Calculations on Ga<sub>2</sub>GeMgO<sub>6</sub> (space group R3) with DFT-r2SCAN yield a volume of the conventional unit cell (hexagonal axes, 30 atoms) of 287.7 Å³ and a volume per atom of 9.590 Å³.
With DFT-r2SCAN, we obtain for scandium zirconium nitride (Sc<sub>8</sub>ZrN<sub>6</sub>) (space group R-3) a volume of the conventional unit cell (hexagonal axes) of 639.9 Å³ and a number of formula units Z of 3.
With RPBE+D3, we obtain for CuAu-ordered GaInP<sub>2</sub> a volume of the conventional unit cell of 93.90 Å³ and a number of formula units Z of 1.
With SevenNet-l3i5 (machine-learned potential), we obtain for MnO<sub>7</sub>P<sub>2</sub>Zn (space group C2) a volume of the conventional unit cell (Z = 2) of 253.7 Å³.
With DFT-PBEsol, we obtain for C<sub>4</sub>Pb<sub>5</sub>Si (space group Cm) a volume of the conventional unit cell (Z = 2) of 441.5 Å³.
Calculations on Hf2NiAl3 (space group R-3m) with DFT-r2SCAN yield a volume of the conventional unit cell (hexagonal axes, 18 atoms) of 290.0 Å³ and a volume per atom of 16.11 Å³.
With rev-vdW-DF2, we obtain for B2NSb (space group P-6m2) a volume of the conventional unit cell (Z = 1) of 61.64 Å³ and a volume per atom of 15.41 Å³.
Calculations on Ag<sub>2</sub>PbS<sub>2</sub>Se<sub>2</sub>Si (space group Fmm2) with PET-OMAD-S (machine-learned potential) yield a volume of the conventional unit cell of 769.9 Å³ and a number of formula units Z of 4.
With PET-OMAD-S (machine-learned potential), we obtain for As<sub>2</sub>Ga<sub>7</sub>N<sub>3</sub>Sb<sub>2</sub> (space group P1) a volume of the conventional unit cell of 253.0 Å³ and a number of formula units Z of 1.
Calculations on intermetallic Mg<sub>6</sub>Rh<sub>2</sub>Pd (space group P-3m1) with DFT-PBEsol yield a volume of the conventional unit cell (Z = 1) of 149.2 Å³ and a volume per atom of 16.58 Å³.
With SevenNet-0 (machine-learned potential), we obtain for manganese germanide (Mn<sub>3</sub>Ge) (space group P6<sub>3</sub>/mmc) a volume of the conventional unit cell (Z = 2) of 96.76 Å³.
With DFT-PBEsol, we obtain for Sr3FeN3 (space group P63/m) (remark: not the ground state) a volume of the conventional unit cell of 257.7 Å³ and a number of formula units Z of 2.
Calculations on tantalum cadmium carbide (Ta<sub>2</sub>CdC) (space group P6<sub>3</sub>/mmc) with rev-vdW-DF2 yield a volume of the conventional unit cell (Z = 2) of 123.3 Å³.
Calculations on intermetallic Fe<sub>10</sub>CoPt (space group P-1) with DFT-HSE06 yield a volume of the conventional unit cell of 150.4 Å³ and a number of formula units Z of 1.
With r2SCAN+rVV10, we obtain for ClLiO<sub>3</sub>S (space group C2/m) a volume of the conventional unit cell of 384.0 Å³ and a number of atoms in the cell of 24.
With DFT-r2SCAN, we obtain for Cs3Mg2H7 (space group P21/m) a volume of the conventional unit cell of 454.6 Å³ and a number of formula units Z of 2.
With DFT-r2SCAN, we obtain for barium gold phosphide (BaAu<sub>2</sub>P<sub>4</sub>) (space group Fddd) a volume of the conventional unit cell of 1305 Å³ and a number of atoms in the cell of 56.
With r2SCAN+rVV10, we obtain for radium thorium bromide (RaThBr<sub>6</sub>) (space group C2/c) a volume of the conventional unit cell (Z = 4) of 1195 Å³.
With PET-OMAD-S (machine-learned potential), we obtain for calcium nitride (Ca<sub>2</sub>N) (space group R-3m) a volume of the conventional unit cell (hexagonal axes) of 223.0 Å³ and a number of formula units Z of 3.
Calculations on intermetallic Ba<sub>2</sub>Cu<sub>5</sub>Al<sub>5</sub> (space group Amm2) with DFT-r2SCAN yield a volume of the conventional unit cell of 458.6 Å³, a number of formula units Z of 2 and a volume per atom of 19.11 Å³.
Calculations on WCr11Si24 (space group F222) with DFT-r2SCAN yield a volume of the conventional unit cell (144 atoms) of 1692 Å³.
Calculations on SrFe2As2 (space group I4/mmm) with DFT-PBEsol (remark: doubtful) yield a volume of the conventional unit cell of 175.3 Å³, a number of atoms in the cell of 10 and a volume per atom of 17.53 Å³.
With r2SCAN+rVV10, we obtain for CdO<sub>4</sub>Te (space group I4<sub>1</sub>md) a volume of the conventional unit cell (24 atoms) of 305.0 Å³.
With PET-OMAD-S (machine-learned potential), we obtain for intermetallic TaMo<sub>3</sub> (space group P4/mmm) a volume of the conventional unit cell of 63.32 Å³ and a number of atoms in the cell of 4.
Calculations on SrCaCu2Bi4 (space group P4mm) with SevenNet-0 (machine-learned potential) yield a volume of the conventional unit cell of 221.0 Å³ and a number of atoms in the cell of 8.
Calculations on cesium titanium fluoride (CsTiF<sub>3</sub>) (space group Pm-3m) with DFT (LDA) yield a volume of the conventional unit cell (Z = 1) of 73.54 Å³ and a volume per atom of 14.71 Å³.
Calculations on Au<sub>2</sub>HgS<sub>3</sub>SeSi (space group Cm) with DFT-PBEsol yield a volume of the conventional unit cell of 354.3 Å³ and a number of formula units Z of 2.
Calculations on zirconium beryllium boride (Zr<sub>13</sub>Be<sub>4</sub>B<sub>22</sub>) (space group P-6) with DFT-r2SCAN yield a volume of the conventional unit cell (39 atoms) of 416.9 Å³.
With r2SCAN+rVV10, we obtain for barium magnesium antimonide (BaMg<sub>5</sub>Sb<sub>4</sub>) (space group I-4m2) a volume of the conventional unit cell of 596.8 Å³ and a number of formula units Z of 2.
Calculations on intermetallic Ag<sub>2</sub>Cu (space group I4/mmm) with HISS yield a volume of the conventional unit cell of 95.29 Å³ and a number of atoms in the cell of 6.
Calculations on sodium thallium zinc oxide (NaTlZn<sub>3</sub>O<sub>4</sub>) (space group P2<sub>1</sub>/c) with DFT-r2SCAN yield a volume of the conventional unit cell (Z = 4) of 527.8 Å³.
Calculations on lanthanum iron tin oxide (LaFeSnO<sub>5</sub>) (space group P2<sub>1</sub>) with r2SCAN+U+rVV10 yield a volume of the conventional unit cell of 418.6 Å³ and a number of formula units Z of 4.